{"compound": "a-Ge–O (33.3 at.% Ge and 66.7 at.% O)", "system": "substitutional Mn on the Ge site (Mn(Ge)), averaged over sites", "method": "HSE06", "remark": "this method missed its lab check; a learned potential made the glass", "vertical (Franck–Condon) -1 → 0 transition level above the VBM [eV]": 1.36, "E_CBM − ε_vert(-1→0) [eV]": 3.87, "vertical (Franck–Condon) -2 → -1 transition level above the VBM [eV]": 3.01, "E_CBM − ε_vert(-2→-1) [eV]": 2.21}
{"compound": "amorphous silicon-nitrogen (42.9 at.% Si and 57.1 at.% N)", "system": "substitutional Se on the Si site (Se(Si)), averaged over sites", "method": "HSE06", "remark": "this method missed its lab check in oxides; a learned potential made the glass", "vertical (Franck–Condon) +1 → 0 transition level above the VBM [eV]": 1.59, "E_CBM − ε_vert(+1→0) [eV]": 2.72, "vertical (Franck–Condon) -1 → 0 transition level above the VBM [eV]": 0.77, "E_CBM − ε_vert(-1→0) [eV]": 3.44}
{"compound": "amorphous SiO2", "system": "W on Si's site, mean over sites", "method": "HSE06", "remark": "this method missed its lab check; a learned potential made the glass; HSE06 spreads holes too much in silica", "vertical (Franck–Condon) 0 → +1 transition level above the VBM [eV]": 2.69, "E_CBM − ε_vert(0→+1) [eV]": 4.80, "vertical (Franck–Condon) -1 → 0 transition level above the VBM [eV]": 4.45, "E_CBM − ε_vert(-1→0) [eV]": 3.05}
{"compound": "a-Hf–O (33.3 at.% Hf and 66.7 at.% O)", "system": "substitutional Ti on the Hf site (Ti(Hf)), averaged over sites", "method": "HSE06", "remark": "this method missed its lab check; a learned potential made the glass; only 1 of 6 sites gave a value", "vertical (Franck–Condon) 0 → +1 transition level above the VBM [eV]": -0.22, "E_CBM − ε_vert(0→+1) [eV]": 5.86, "vertical (Franck–Condon) -1 → -2 transition level above the VBM [eV]": 5.96, "E_CBM − ε_vert(-1→-2) [eV]": -0.33}
{"compound": "a-Y–O (40 at.% Y and 60 at.% O)", "system": "interstitial Cu (Cu(i)), averaged over sites", "method": "HSE06", "remark": "this method missed its lab check; a learned potential made the glass; only 2 of 5 sites gave a value", "vertical (Franck–Condon) +2 → +3 transition level above the VBM [eV]": -0.63, "E_CBM − ε_vert(+2→+3) [eV]": 5.83}
{"compound": "a-Zr–Si–O (16.7 at.% Zr, 16.7 at.% Si and 66.7 at.% O)", "system": "holes trapped by the film itself, averaged over sites", "method": "HSE06", "remark": "this method missed its lab check; a learned potential made the glass", "vertical (Franck–Condon) +1 → 0 transition level above the VBM [eV]": 2.72, "E_CBM − ε_vert(+1→0) [eV]": 2.84}
{"compound": "amorphous In2O3", "system": "Ti on In's site, mean over sites", "method": "HSE06", "remark": "this method missed its lab check; a learned potential made the glass; only 1 of 6 sites gave a value", "vertical (Franck–Condon) 0 → +1 transition level above the VBM [eV]": 1.86, "E_CBM − ε_vert(0→+1) [eV]": 0.23}
{"compound": "a-La–Hf–O (18.2 at.% La, 18.2 at.% Hf and 63.6 at.% O)", "system": "substitutional S on the O site (S(O)), averaged over sites", "method": "HSE06", "remark": "this method missed its lab check; a learned potential made the glass; often inside a band", "vertical (Franck–Condon) +1 → +2 transition level above the VBM [eV]": -0.16, "E_CBM − ε_vert(+1→+2) [eV]": 5.49}
{"compound": "a-In–Ga–Zn–O (14.3 at.% In, 14.3 at.% Ga, 14.3 at.% Zn and 57.1 at.% O)", "system": "substitutional Au on the In site (Au(In)), averaged over sites", "method": "HSE06", "remark": "this method missed its lab check; a learned potential made the glass", "vertical (Franck–Condon) +1 → 0 transition level above the VBM [eV]": 1.79, "E_CBM − ε_vert(+1→0) [eV]": 0.94, "vertical (Franck–Condon) -1 → 0 transition level above the VBM [eV]": 0.89, "E_CBM − ε_vert(-1→0) [eV]": 1.80, "vertical (Franck–Condon) -2 → -1 transition level above the VBM [eV]": 0.67, "E_CBM − ε_vert(-2→-1) [eV]": 2.04}
{"compound": "amorphous Al2O3", "system": "Te on Al's site, mean over sites", "method": "HSE06", "remark": "this method missed its lab check; a learned potential made the glass", "vertical (Franck–Condon) +3 → +2 transition level above the VBM [eV]": 3.22, "E_CBM − ε_vert(+3→+2) [eV]": 2.24, "vertical (Franck–Condon) +2 → +1 transition level above the VBM [eV]": 2.14, "E_CBM − ε_vert(+2→+1) [eV]": 3.32, "vertical (Franck–Condon) 0 → +1 transition level above the VBM [eV]": 1.58, "E_CBM − ε_vert(0→+1) [eV]": 3.88}
{"compound": "a-Al–Si–O (25 at.% Al, 12.5 at.% Si and 62.5 at.% O)", "system": "substitutional C on the Si site (C(Si)), averaged over sites", "method": "HSE06", "remark": "this method missed its lab check; a learned potential made the glass; HSE06 spreads holes too much in silica", "vertical (Franck–Condon) -1 → 0 transition level above the VBM [eV]": 2.16, "E_CBM − ε_vert(-1→0) [eV]": 3.57}
{"compound": "a-Zr–Al–O (18.2 at.% Zr, 18.2 at.% Al and 63.6 at.% O)", "system": "interstitial N (N(i)), averaged over sites", "method": "HSE06", "remark": "this method missed its lab check; a learned potential made the glass; only 2 of 6 sites gave a value", "vertical (Franck–Condon) +1 → 0 transition level above the VBM [eV]": 4.43, "E_CBM − ε_vert(+1→0) [eV]": 0.77}
{"compound": "a-Hf–Si–N–O (18.2 at.% Hf, 18.2 at.% Si, 18.2 at.% N and 45.5 at.% O)", "system": "substitutional W on the Hf site (W(Hf)), averaged over sites", "method": "HSE06", "remark": "this method missed its lab check in oxides; a learned potential made the glass", "vertical (Franck–Condon) 0 → +1 transition level above the VBM [eV]": 1.64, "E_CBM − ε_vert(0→+1) [eV]": 2.74, "vertical (Franck–Condon) -1 → 0 transition level above the VBM [eV]": 2.59, "E_CBM − ε_vert(-1→0) [eV]": 1.80}
{"compound": "a-Si–N–O (36.4 at.% Si, 18.2 at.% N and 45.5 at.% O)", "system": "substitutional C on the O site (C(O)), averaged over sites", "method": "HSE06", "remark": "this method missed its lab check in oxides; a learned potential made the glass; HSE06 spreads holes too much in silica", "vertical (Franck–Condon) -1 → 0 transition level above the VBM [eV]": 1.76, "E_CBM − ε_vert(-1→0) [eV]": 3.77, "vertical (Franck–Condon) -2 → -1 transition level above the VBM [eV]": 2.87, "E_CBM − ε_vert(-2→-1) [eV]": 2.59}
{"compound": "a-Ga–O (40 at.% Ga and 60 at.% O)", "system": "substitutional Mo on the Ga site (Mo(Ga)), averaged over sites", "method": "HSE06", "remark": "this method missed its lab check; a learned potential made the glass", "vertical (Franck–Condon) 0 → +1 transition level above the VBM [eV]": 2.14, "E_CBM − ε_vert(0→+1) [eV]": 1.61, "vertical (Franck–Condon) -1 → 0 transition level above the VBM [eV]": 2.39, "E_CBM − ε_vert(-1→0) [eV]": 1.35}
{"compound": "a-Al–Hf–O (25 at.% Al, 12.5 at.% Hf and 62.5 at.% O)", "system": "substitutional Ni on the Al site (Ni(Al)), averaged over sites", "method": "HSE06", "remark": "this method missed its lab check; a learned potential made the glass", "vertical (Franck–Condon) +1 → 0 transition level above the VBM [eV]": 2.14, "E_CBM − ε_vert(+1→0) [eV]": 3.54, "vertical (Franck–Condon) 0 → -1 transition level above the VBM [eV]": 3.36, "E_CBM − ε_vert(0→-1) [eV]": 2.37, "vertical (Franck–Condon) -1 → 0 transition level above the VBM [eV]": 0.57, "E_CBM − ε_vert(-1→0) [eV]": 5.16}